First-principles data

r²SCAN gives rocksalt tin arsenide a unit cell volume (8 atoms) of 190.1 Å³ and a volume per atom of 23.76 Å³.

r²SCAN gives Cu2GaBiO6 (R3) a unit cell volume (hexagonal axes, 30 atoms) of 324.5 Å³ and a volume per atom of 10.82 Å³.

GGA-PBEsol gives NaAsSeTe (P3m1) a cell volume (4 atoms) of 132.0 Å³ and a volume per atom of 33.00 Å³.

r²SCAN gives Fe3Al2Si3O12 (Ia-3d) a cell volume V (Z = 8) of 1526 Å³.

r²SCAN predicts that PdCu6Au5 (Immm) has a volume of the unit cell of 343.0 Å³, a number of atoms in the cell of 24 and a volume per atom of 14.29 Å³.

r2SCAN+rVV10 gives NaTlIn2Cl4 (P2/m) a cell volume (8 atoms) of 234.6 Å³.

r²SCAN gives RhGaGe2 (Cmcm) a unit-cell volume (Z = 4) of 263.5 Å³.

PBEsol+D3(BJ) gives CuGaSiTe4 (I-4) a volume of the conventional unit cell of 386.6 Å³ and a number of atoms in the cell of 14.

optB88-vdW gives VSeTe (R3m) a unit cell volume (hexagonal axes, 9 atoms) of 209.7 Å³.

r²SCAN predicts that CsNaSe (P4/nmm) has a unit cell volume of 202.3 Å³ and a number of formula units Z of 2.

r2SCAN+D3(BJ) gives C2Cl4N3P (Cmcm) a cell volume of 773.4 Å³ and a number of formula units Z of 4.

PBE+D3 predicts that InAl2P2As (I-4m2) has a volume of the conventional unit cell of 279.8 Å³, a number of atoms in the cell of 12 and a volume per atom of 23.31 Å³.

PET-OMat-S (machine-learned potential) predicts that NbTi3Si4 (Pmmm) has a unit-cell volume of 120.5 Å³ and a number of formula units Z of 1.

r²SCAN predicts that Ra2SrOsO6 (I4/m) has a volume of the conventional unit cell (20 atoms) of 323.6 Å³.

r²SCAN predicts that Ti2MnNi3Sb3 (C2) has a unit-cell volume (36 atoms) of 620.6 Å³.

GFN1-xTB (tight binding) gives NaCl-type gallium arsenide a cell volume V of 157.1 Å³ and a number of atoms in the cell of 8.

GGA-PBEsol gives Pd3Si4 (R-3m) a unit cell volume (hexagonal axes, 21 atoms) of 326.3 Å³ and a volume per atom of 15.54 Å³.

EAM (force field) gives Au2Ag (Pnma) a volume of the unit cell of 201.4 Å³ and a number of formula units Z of 4.

r²SCAN predicts that YTa3O9 (P21/m) has a unit cell volume of 321.9 Å³, a number of atoms in the cell of 26 and a volume per atom of 12.38 Å³.

r²SCAN predicts that Hf2TcCu (Fm-3m) has a cell volume V of 271.5 Å³, a number of atoms in the cell of 16 and a volume per atom of 16.97 Å³.

HSE gives AlVO3 (R-3) a cell volume V (hexagonal axes) of 278.1 Å³ and a number of formula units Z of 6.

r²SCAN gives LuLaO2 (R-3m) a conventional cell volume (hexagonal axes, Z = 3) of 180.5 Å³.

MACE-MPA-0+D3(BJ) (machine-learned potential) gives CdZnO2 (P3m1) a unit cell volume of 56.98 Å³ and a number of formula units Z of 1.

LAK gives ScInAl2O6 (P-3m1) a cell volume V (10 atoms) of 108.1 Å³.